With DFT-r2SCAN, we obtain for Cu2InLa2 [Pbam] an average Bader charge of La of 1.32 e, an average Bader charge of Cu of -0.86 e and an average Bader charge of In of -0.93 e.

Calculations on C8H21O4PS [P-1] with r2SCAN+rVV10 yield an average Bader charge of C of -0.36 e, an average Bader charge of H of 0.08 e, an average Bader charge of P of 2.74 e, an average Bader charge of O of -1.40 e and an average Bader charge of S of 4.01 e.

Calculations on Br2HK3 [P-3m1] with r2SCAN+rVV10 yield an average Bader charge of K of 0.82 e, an average Bader charge of H of -0.79 e and an average Bader charge of Br of -0.84 e.

With r2SCAN+rVV10, we obtain for C6H11NO [C2/c] an average Bader charge of C of 0.32 e, an average Bader charge of H of 0.06 e, an average Bader charge of O of -1.27 e and an average Bader charge of N of -1.34 e.

Calculations on Ba3Pd4Sb4 [C2/m] with r2SCAN+rVV10 yield an average Bader charge of Ba of 1.30 e, an average Bader charge of Pd of -0.64 e and an average Bader charge of Sb of -0.34 e.

With DFT-r2SCAN, we obtain for Cu5PSn [P4/mmm] an average Bader charge of Cu of 0.11 e, an average Bader charge of Sn of 0.11 e and an average Bader charge of P of -0.68 e.

With DFT-r2SCAN, we obtain for Ru2SbSc [Fm-3m] an average Bader charge of Sc of 1.51 e, an average Bader charge of Ru of -0.83 e and an average Bader charge of Sb of 0.15 e.

Calculations on Ho2PbS4 [Pnma] with DFT-r2SCAN yield an average Bader charge of Pb of 1.16 e, an average Bader charge of Ho of 1.98 e and an average Bader charge of S of -1.28 e.

Calculations on YAg2Al2 [P4/nmm] with DFT-r2SCAN yield an average Bader charge of Y of 1.71 e, an average Bader charge of Ag of -1.91 e and an average Bader charge of Al of 1.05 e.

Calculations on AgVO3·H2O [Pnma] with r2SCAN+rVV10 yield an average Bader charge of Ag of 0.72 e, an average Bader charge of V of 2.27 e, an average Bader charge of O of -1.06 e and an average Bader charge of H of 0.63 e.

With DFT-r2SCAN, we obtain for GaIn2La8 [Immm] an average Bader charge of La of 0.67 e, an average Bader charge of In of -1.76 e and an average Bader charge of Ga of -1.86 e.

Calculations on Bi7Sb3 [R3m] with r2SCAN+rVV10 yield an average Bader charge of Bi of 0.07 e and an average Bader charge of Sb of -0.16 e.

Calculations on AgF6V [P42/mcm] with DFT-r2SCAN yield an average Bader charge of Ag of 0.95 e, an average Bader charge of V of 2.61 e and an average Bader charge of F of -0.59 e.

With r2SCAN+U, we obtain for CuGe2MgO6 [C2/c] an average Bader charge of Cu of 1.31 e, an average Bader charge of Mg of 1.77 e, an average Bader charge of Ge of 2.46 e and an average Bader charge of O of -1.33 e.

With DFT-r2SCAN, we obtain for CaLa2Rh [R-3m] an average Bader charge of Ca of 0.05 e, an average Bader charge of La of 0.86 e and an average Bader charge of Rh of -1.77 e.

With r2SCAN+U, we obtain for BiCrHfO6 [P42nm] an average Bader charge of Bi of 2.63 e, an average Bader charge of Cr of 1.95 e, an average Bader charge of Hf of 2.75 e and an average Bader charge of O of -1.22 e.

Calculations on Hf6InZr [Amm2] with DFT-r2SCAN yield an average Bader charge of Hf of 0.13 e, an average Bader charge of Zr of 0.51 e and an average Bader charge of In of -1.32 e.

Calculations on AlCaGa3Ir [Pmma] with DFT-r2SCAN yield an average Bader charge of Ca of 1.36 e, an average Bader charge of Ir of -2.26 e, an average Bader charge of Ga of -0.05 e and an average Bader charge of Al of 1.06 e.

With DFT-r2SCAN, we obtain for BaIrTi [P4/nmm] an average Bader charge of Ba of 1.04 e, an average Bader charge of Ti of 1.36 e and an average Bader charge of Ir of -2.40 e.

Calculations on Cs2F8P [C2/m] with DFT-r2SCAN yield an average Bader charge of Cs of 0.96 e, an average Bader charge of P of 4.00 e and an average Bader charge of F of -0.74 e.

With DFT-r2SCAN, we obtain for Al5CuLaNi [Imm2] an average Bader charge of La of 1.43 e, an average Bader charge of Ni of -3.57 e, an average Bader charge of Cu of -2.92 e and an average Bader charge of Al of 1.01 e.

Calculations on ordered Sc3Te0.5Se1.5 [P21/m] with DFT-r2SCAN yield an average Bader charge of Sc of 1.20 e, an average Bader charge of Te of -1.89 e and an average Bader charge of Se of -1.76 e.

With DFT-r2SCAN, we obtain for Ba2Cu2Sn [C2/c] an average Bader charge of Ba of 1.13 e, an average Bader charge of Cu of -0.56 e and an average Bader charge of Sn of -1.14 e.

With r2SCAN+U, we obtain for Ca3Mo2O12Si3 [Ia-3d] an average Bader charge of Ca of 1.63 e, an average Bader charge of Mo of 2.01 e, an average Bader charge of Si of 3.30 e and an average Bader charge of O of -1.57 e.